First-principles data

BiPb2TaO6 (space group I4/m, tetragonal) was studied in MACE-MPA-0 (machine-learned potential), where its unit cell volume equals 308.3 Å³, its number of atoms in the cell equals 20 and its volume per atom equals 15.41 Å³.